Simulation summary

## Sc<sub>2</sub>Ni<sub>2</sub>Sn (space group P4/mbm)
DFT-PBE results
unit cell volume (10 atoms): 172.3 Å³